First-principles data

Compound, Symmetry, Case, lab value, Method, Remark, Result
TlHgAsS3, Cmce, -, "TlHgAsS3 (christite, P21/c): density = 6.2 g/cm³ (synthetic)", r2SCAN+rVV10, -, shear modulus μ 11.7 GPa; Young modulus 30.8 GPa; lateral contraction ratio ν 0.32; calculated density 6.36 g/cc; B 28.3 GPa; universal anisotropy index (5G_V/GR + KV/KR − 6) 0.57
wolframite-type MgMoO4, -, Li dopant on a Mg site (LiMg), -, HSE06, -, (0/+) thermodynamic transition level above the valence band edge 0.73 eV; (0/+) thermodynamic transition level below the conduction band edge 3.22 eV; (-/0) thermodynamic transition level above the valence band edge 0.91 eV; (-/0) thermodynamic transition level below the conduction band edge 3.04 eV
TlNbO4, C2/c, -, -, r2SCAN, -, shear modulus μ 40 GPa; Young modulus 108 GPa
Zn(NH3)2Se4, P21, -, -, r2SCAN + spin-orbit coupling, "The undoped crystal's own electrons and holes change the coefficient by 10 μV/K or more up to 10¹⁸ per cm³ at 900 K, and the second set's often at heavier doping and lower temperature too. Those values hang on the gap, and on giving electrons and holes the same relaxation time. r2SCAN usually makes a gap too narrow. HSE06 gives these bands a gap of 1.80 eV", "intrinsic conductivity normalised by the scattering time τ along the axis of highest σ at 600 K 0.00012 ×10¹⁸ per Ω m s; intrinsic conductivity normalised by the scattering time τ along the axis of highest σ at 900 K 0.013 ×10¹⁸ per Ω m s; relaxation-time-normalized conductivity at 600 K (undoped, second-highest principal value) 5.4e-05 ×10¹⁸ per Ω m s; relaxation-time-normalized conductivity at 900 K (undoped, second-highest principal value) 0.0055 ×10¹⁸ per Ω m s; intrinsic conductivity per relaxation time σ/τ at 600 K along the least conductive axis 2.3e-05 ×10¹⁸ per Ω m s; intrinsic conductivity per relaxation time σ/τ at 900 K along the least conductive axis 0.0020 ×10¹⁸ per Ω m s"
SnIrTe, P21/c, -, -, r2SCAN, -, shear modulus μ 71 GPa; Young modulus 176 GPa
PtNi3Se6, R3, -, -, BLYP+U, -, "near-Fermi-level density of states (DOS, window half-width ≈ 0.2 eV) 0.579 states/eV per atom"
YPdPtAl, P-3m1, -, -, r2SCAN, -, elastic modulus c11 192 GPa; elastic modulus c12 112 GPa; elastic modulus c13 85.3 GPa; elastic modulus c33 166 GPa; elastic modulus c44 46.5 GPa; elastic modulus c14 -0.5 GPa
HfZrO4, Pc, "La dopant on a Hf site adjacent to a Ti dopant on a Hf site (LaHf–TiHf), ordered alloy structure", -, HSE06, -, magnetic moment (q = 0) 1 Bohr magnetons; magnetic moment (q = -1) 0 Bohr magnetons; magnetic moment (q = -2) 1 Bohr magnetons; magnetic moment (q = -3) 2 Bohr magnetons
Sr2Pt3AuIn4, P-4m2, -, -, r2SCAN, -, unscreened intraband plasma energy 4.65 eV; smallest principal Drude plasma energy ħω_p 3.57 eV; lowest bulk plasmon energy 10.39 eV; plasmonic quality factor −ε1/ε2 at 633 nm 0.81; fraction of incident sunlight absorbed by an opaque specimen 32 %; light transmittance τv of a 10 nm layer 34 %
CdZnGa4O8, R3m, -, -, TASK, doubtful, direction-averaged hole mass mh (harmonic mean) 1.539 m₀
CsLiB2Cl8, R-3, -, -, r2SCAN+rVV10, -, effective hole mass parallel to the ab plane 6.4 m₀; hole eff. mass (c direction) 8.1 m₀
La2Ni2I, P-6m2, -, -, r2SCAN+rVV10, -, absorption cross section per unit volume of a small sphere in water from 400 to 700 nm 18 μm²/μm³; absorption cross section per unit volume of a small sphere in water from 700 to 1350 nm 6.6 μm²/μm³
Ca2ZnP2, Cmc21, -, -, r2SCAN+rVV10, -, heat of formation -1.16 eV atom⁻¹
MgCdTeS, P3m1, -, -, r2SCAN+rVV10, -, cell volume per atom 28.4 Å3/atom
InAl6P2As5, Imm2, -, -, r2SCAN, -, cell volume per atom 22.9 Å3/atom
Sc6SiP2Se3, C2/m, -, -, r2SCAN, -, average interband contribution to Im(ε) in the 800–2500 nm range 4.4
Mn3Si, Fm-3m, -, -, r2SCAN, -, CIE L* 73; colour parameter a* -2; CIE b* -7; chroma C* 7
ScFeRu4Ga2, P4/mmm, -, -, r2SCAN + spin-orbit coupling, -, orbital magnetic moment of iron with spins along c 0.052 Bohr magnetons
(10-2) BaSb2 surface, P21/m, terminated by Sb over BaSb, -, r2SCAN+rVV10, -, work function φ 3.30 eV
Pnma SnSe(100) on R-3m BaTiF6(11-20), -, -, -, r2SCAN+rVV10 with HSE06 band edges, -, valence band step from BaTiF6 to SnSe 5.77 eV; conduction band step from BaTiF6 to SnSe 0.115 eV
SrZnF4, I41/a, "(101) surface, ending in SrF over F", -, r2SCAN, -, outward relaxation of surface F atoms relative to the slab center 0.20 angstrom; outward relaxation of surface Sr atoms relative to the slab center -0.25 angstrom
PtGeSe4, C2/m, -, -, r2SCAN+rVV10, -, electron effective mass along [010] 0.55 m₀; electron effective mass at 33° from the c axis 0.69 m₀; electron effective mass m* along a direction tilted 33° from the reciprocal axis a* 0.79 m₀
Mg4PdPt2Au, R-3m, -, -, r2SCAN, -, principal EFG component Vzz at the Pd site -0.24 ×10²¹ V/m²; Pd quadrupolar asymmetry parameter ηQ 0.00; unsigned quadrupole coupling constant (QCC) of Pd 3.90 MHz; highest-frequency Pd NQR line 1.17 MHz
K3U2Se6, R-3c, -, -, r2SCAN+rVV10, -, cell volume per atom 31.1 Å3/atom